Calculations on rhombohedral In2Ga3P3Sb2 [R3m] with r2SCAN+SOC yield a unit cell volume (hexagonal axes, 30 atoms) of 774.5 Å³.
With r²SCAN, we obtain for hexagonal ZrPtGa [P-62m] a volume of the unit cell of 158.3 Å³, a number of formula units Z of 3 and a volume per atom of 17.59 Å³.
Calculations on hexagonal Ba5Ta2O9Cl2 [P6_3/mmc] with r²SCAN yield a unit cell volume of 769.3 Å³ and a number of atoms in the cell of 36.
Calculations on cubic mercury chromium selenide [Fd-3m] with optB86b-vdW yield a unit cell volume (56 atoms) of 1263 Å³ and a volume per atom of 22.55 Å³.
With r²SCAN, we obtain for orthorhombic Be2SiCN4 [I2_12_12_1] a cell volume (Z = 4) of 239.2 Å³.
With DFT-LDA, we obtain for cubic AuInSn [F-43m] a unit cell volume of 282.6 Å³ and a number of atoms in the cell of 12.
With r²SCAN, we obtain for tetragonal Y2PdH2 [I4/mmm] a cell volume V of 155.8 Å³ and a number of atoms in the cell of 10.
With MACE-MPA-0 (machine-learned potential), we obtain for tetragonal ZrRuCoGa [P4/nmm] a unit cell volume of 118.5 Å³, a number of atoms in the cell of 8 and a volume per atom of 14.81 Å³.
With GGA-PBEsol, we obtain for orthorhombic barium zinc oxide [Pna2_1] a cell volume V (16 atoms) of 268.0 Å³ and a volume per atom of 16.75 Å³.
Calculations on monoclinic SrYAgSe3 [P2_1/m] with r2SCAN+rVV10 yield a volume of the conventional unit cell of 311.4 Å³ and a number of atoms in the cell of 12.
Calculations on Ba2SrMg2As4 [C2/m] with r2SCANh yield a volume of the conventional unit cell of 513.2 Å³ and a number of atoms in the cell of 18.
With r²SCAN, we obtain for tetragonal FeIr4Al5 [P4/mmm] a conventional cell volume of 130.0 Å³, a number of atoms in the cell of 10 and a volume per atom of 13.00 Å³.
Calculations on monoclinic CuScSnSe3 [P2_1/m] with r²SCAN yield a volume of the unit cell (12 atoms) of 272.8 Å³ and a volume per atom of 22.73 Å³.
Calculations on ilmenite-type LiNbO3 [R-3] with GGA-PBEsol yield a unit-cell volume (hexagonal axes) of 330.6 Å³, a number of formula units Z of 6 and a volume per atom of 11.02 Å³.
Calculations on rhombohedral PbB2ZrO6 [R-3] with HSE yield a conventional cell volume (hexagonal axes, Z = 3) of 374.1 Å³.
Calculations on cubic chromium(III) nitride with GGA-PBEsol (remark: not the ground state) yield a conventional cell volume of 67.33 Å³ and a number of atoms in the cell of 8.